First-principles data

At the r²SCAN+rVV10 level, monoclinic tin selenide (SnSe) (P21/m) shows a conventional cell volume of 107.2 Å³ and a number of formula units Z of 2.
At the HSE level, monoclinic cadmium zinc selenide (Cd2ZnSe3) (Cc) shows a conventional cell volume of 645.1 Å³ and a number of atoms in the cell of 24.
At the OFR2 level, TaAu (P4/mmm) shows a conventional cell volume (Z = 1) of 34.13 Å³.
At the PET-MAD-S 1.6 (machine-learned potential) level, tetragonal zirconium vanadium tin germanide (Zr4V4Sn3Ge) (I4mm) shows a conventional cell volume of 458.4 Å³ and a number of formula units Z of 2.
According to r²SCAN, orthorhombic Sb3O7F (Cmmm) has a conventional cell volume of 262.9 Å³ and a number of formula units Z of 2.
According to r²SCAN, orthorhombic Ta-Rh-Pt compound TaRhPt (Ama2) has a conventional cell volume (Z = 4) of 187.1 Å³.
At the r²SCAN level, monoclinic K2C2O5 (C2) shows a conventional cell volume (18 atoms) of 257.8 Å³.
According to PET-OMat-S (machine-learned potential), Fe2Co4Ni (C2/m) has a conventional cell volume of 155.4 Å³, a number of formula units Z of 2 and a volume per atom of 11.10 Å³.
At the MACE-MPA-0 (machine-learned potential) level, monoclinic LuCN (C2/m) (remark: doubtful: it relaxed to a cell whose proportions differ from the given one's by over 8%) shows a conventional cell volume of 158.2 Å³ and a number of formula units Z of 4.
At the r²SCAN+SOC level, tetragonal Ti-Ta-W compound TiTa2W5 (I4/mmm) shows a conventional cell volume (16 atoms) of 260.8 Å³.
At the SCAN level, AlB2-type VB2 shows a conventional cell volume (Z = 1) of 23.13 Å³.
According to r²SCAN, Zr7OsPd16Ga8 (Fm-3m) has a conventional cell volume (Z = 4) of 2079 Å³ and a volume per atom of 16.24 Å³.
At the GGA-PBEsol level, BaNiF4 (Cmc21) shows a conventional cell volume of 342.2 Å³ and a number of atoms in the cell of 24.
According to rev-vdW-DF2, trigonal SbBN2 (P-3m1) has a conventional cell volume of 112.4 Å³ and a number of atoms in the cell of 8.
At the GGA-PBEsol level, orthorhombic Ge2SiC2 (Ima2) shows a conventional cell volume (Z = 4) of 263.6 Å³.
At the r²SCAN level, NaBiOTe (P4/nmm) shows a conventional cell volume of 180.5 Å³ and a number of atoms in the cell of 8.